r²SCAN gives MoRu<sub>4</sub>Ni<sub>3</sub> [Pmm2, no. 25] a cell volume (Z = 1) of 101.7 Å³.
r²SCAN0 gives Cs<sub>2</sub>SeCl<sub>2</sub>Br<sub>4</sub> [I4/mmm, no. 139] a volume of the unit cell of 609.0 Å³ and a number of atoms in the cell of 18.
r²SCAN gives RhSnTe [P2<sub>1</sub>/c, no. 14] a cell volume V of 271.6 Å³, a number of formula units Z of 4 and a volume per atom of 22.64 Å³.
rev-vdW-DF2 predicts that HfTaSnS<sub>6</sub> [Cm, no. 8] has a volume of the conventional unit cell of 390.5 Å³ and a number of formula units Z of 2.
PET-OMAD-S+D3(BJ) (machine-learned potential) gives SrCaO2 [P-6m2] a cell volume (4 atoms) of 58.11 Å³.
HSE gives Ba<sub>2</sub>YCoO<sub>5</sub> [P2<sub>1</sub>/c, no. 14] a conventional cell volume of 596.9 Å³ and a number of atoms in the cell of 36.
SevenNet-0 (machine-learned potential) predicts that BaLa5S8 [I-4] has a volume of the unit cell of 696.6 Å³ and a number of formula units Z of 2.
HSE gives InGa4N5 [Cm] a unit cell volume of 242.2 Å³, a number of atoms in the cell of 20 and a volume per atom of 12.11 Å³.
r²SCAN gives In<sub>3</sub>GaB<sub>2</sub>As<sub>6</sub> [P3m1, no. 156] a unit cell volume of 269.7 Å³ and a number of formula units Z of 1.
r²SCAN predicts that Mg<sub>2</sub>PtSi<sub>2</sub> [C2/m, no. 12] has a conventional cell volume of 342.0 Å³, a number of atoms in the cell of 20 and a volume per atom of 17.10 Å³.
BEEF-vdW predicts that Hf<sub>3</sub>S<sub>5</sub>Se [R3, no. 146] has a cell volume (hexagonal axes, Z = 3) of 668.4 Å³.
vdW-DF-cx gives Ni5AgSn2 [Amm2] a unit cell volume of 216.1 Å³, a number of formula units Z of 2 and a volume per atom of 13.51 Å³.
GGA-PBE gives Sc<sub>2</sub>FeCo<sub>3</sub> [R-3m, no. 166] a unit-cell volume (hexagonal axes) of 249.3 Å³, a number of atoms in the cell of 18 and a volume per atom of 13.85 Å³.
rev-vdW-DF2 gives NbSiCSn [P3m1, no. 156] a conventional cell volume (12 atoms) of 200.1 Å³.
rSCAN gives Pd<sub>5</sub>Sn [R32, no. 155] a conventional cell volume (hexagonal axes) of 281.7 Å³ and a number of formula units Z of 3.
r²SCAN gives Rb2MgPu3O12 [R-3m] a unit-cell volume (hexagonal axes, Z = 3) of 914.8 Å³.
r²SCAN+D4 gives Y<sub>2</sub>Hg<sub>9</sub>Ge<sub>4</sub>F<sub>24</sub> [P-1, no. 2] a unit cell volume of 624.0 Å³ and a number of atoms in the cell of 39.
GGA-PBEsol gives Zr3AlO [Pm-3m] a volume of the unit cell of 85.20 Å³ and a number of formula units Z of 1.
r²SCAN gives RaPdH<sub>2</sub> [P3<sub>1</sub>21, no. 152] a unit cell volume of 211.4 Å³, a number of formula units Z of 3 and a volume per atom of 17.62 Å³.
r²SCAN gives CaY<sub>4</sub>Pd<sub>2</sub>Bi [I4/mcm, no. 140] a unit cell volume (32 atoms) of 844.2 Å³ and a volume per atom of 26.38 Å³.
r²SCAN gives calcium peroxide [C2/c, no. 15] a cell volume V (Z = 4) of 149.0 Å³.
GGA-PBE predicts that Sr2ZnWO6 [P21/c] has a unit cell volume (Z = 2) of 257.6 Å³ and a volume per atom of 12.88 Å³.
GGA-PBEsol predicts that KInS [Pnma] has a volume of the conventional unit cell of 319.2 Å³ and a number of formula units Z of 4.
GGA-PBEsol gives CaMg2PBi [P3m1] a volume of the unit cell (5 atoms) of 125.6 Å³.
GGA-PBEsol gives Al<sub>2</sub>In<sub>2</sub>PAs<sub>3</sub> [Pm, no. 6] a volume of the conventional unit cell of 196.9 Å³ and a number of formula units Z of 1.
AM05 gives NaLiHgTe2 [P-4m2] a volume of the unit cell (5 atoms) of 150.5 Å³.
r²SCAN gives Co<sub>2</sub>AgS<sub>4</sub> [Fd-3m, no. 227] a volume of the unit cell of 912.5 Å³ and a number of atoms in the cell of 56.
r²SCAN+rVV10 gives Cs<sub>2</sub>KAuO<sub>2</sub> [P4<sub>2</sub>/mnm, no. 136] a cell volume V (12 atoms) of 314.9 Å³.
PET-MAD-S 1.6 (machine-learned potential) predicts that Pt<sub>3</sub>IrSi<sub>2</sub> [P-4m2, no. 115] has a cell volume of 90.94 Å³, a number of atoms in the cell of 6 and a volume per atom of 15.16 Å³.
GGA-PBEsol gives Y2Sc3N5 [R-3m] a unit cell volume (hexagonal axes, 30 atoms) of 371.6 Å³.
WC predicts that ZrSiC2 [R3m] has a unit cell volume (hexagonal axes) of 157.7 Å³ and a number of formula units Z of 3.
r²SCAN predicts that BaZn3Al2 [Cmcm] has a volume of the unit cell (24 atoms) of 491.8 Å³ and a volume per atom of 20.49 Å³.